Calculations on monoclinic Ca4Al2Si2O11 (Cc, monoclinic) with r²SCAN yield a total magnetic moment of 0.00 μB per formula unit.

With GGA-PBEsol, we obtain for FePtCo6 (P4/mmm) (remark: another spin order may be lower) a total magnetic moment of 12.83 μB per formula unit.

With r2SCAN+rVV10, we obtain for triclinic LiPb4GdTh6Cl36 (P1, triclinic) (remark: the magnetic order is undecided) a total magnetic moment of 7.00 μB per formula unit.

Calculations on monoclinic Co3RuSb8 (P2/m, monoclinic) with r²SCAN yield a total magnetic moment of 0.00 μB per formula unit.

Calculations on orthorhombic ZrGeSb (Pnma, orthorhombic) with GGA-PBEsol yield a total magnetic moment of 0.00 μB per formula unit.

Calculations on La2InGa2 (Cmmm) with r²SCAN yield a total magnetic moment of 0.00 μB per formula unit.

Calculations on tetragonal Na2Dy2O(PO4)2 (I-42m, tetragonal) with r²SCAN (remark: 4f moments left out) yield a total magnetic moment of 0.00 μB per formula unit.

With r2SCAN+U, we obtain for monoclinic Rb2NiNp3O12 (C2/m, monoclinic) a total magnetic moment of 3.00 μB per formula unit.

With r²SCAN, we obtain for monoclinic UCu2P2O10 (C2/m, monoclinic) a total magnetic moment of 0.00 μB per formula unit.

With BEEF-vdW, we obtain for monoclinic FeCo4Ni8 (C2/m, monoclinic) a total magnetic moment of 14.20 μB per formula unit.

Calculations on tetragonal RuFe8 (I4/mmm, tetragonal) with r²SCAN (remark: another spin order may be lower) yield a total magnetic moment of 21.44 μB per formula unit.

Calculations on monoclinic Cs2Cu2TiGeO6 (P2_1/m, monoclinic) with r2SCAN+rVV10 yield a total magnetic moment of 0.00 μB per formula unit.

Calculations on monoclinic LiInF4 (P2/c, monoclinic) with r²SCAN yield a total magnetic moment of 0.00 μB per formula unit.

Calculations on MnFeCoNi (P2/m) with GGA-PBE (remark: another spin order may be lower) yield a total magnetic moment of 5.58 μB per formula unit.

Calculations on Hf6C2N3 (P-31m) with r²SCAN yield a total magnetic moment of 0.00 μB per formula unit.

Calculations on tetragonal AuTaS4 (I4/mcm, tetragonal) with rev-vdW-DF2 yield a total magnetic moment of 0.00 μB per formula unit.

With r2SCAN+rVV10, we obtain for monoclinic KBF2(OH)2 (C2/c, monoclinic) a total magnetic moment of 0.00 μB per formula unit.

Calculations on cubic Pd6Hg2B (Fm-3m, cubic) with r²SCAN yield a total magnetic moment of 0.00 μB per formula unit.

With r2SCAN+rVV10, we obtain for orthorhombic Rb5CoSe4 (Cmc2_1, orthorhombic) a total magnetic moment of 0.00 μB per formula unit.

With r2SCAN+rVV10, we obtain for orthorhombic GeB2Se5 (Pbcn, orthorhombic) a total magnetic moment of 0.00 μB per formula unit.

Calculations on NiPNO5 (Pmn21) with r2SCAN+U+rVV10 yield a total magnetic moment of 0.00 μB per formula unit.

With r²SCAN, we obtain for TiMnSb (P4/nmm) a total magnetic moment of 0.00 μB per formula unit.

With LDA, we obtain for trigonal VAlSb (P3_112, trigonal) a total magnetic moment of 0.30 μB per formula unit.

With r2SCAN+rVV10, we obtain for tetragonal MnCo3 (P4/mmm, tetragonal) a total magnetic moment of 8.93 μB per formula unit.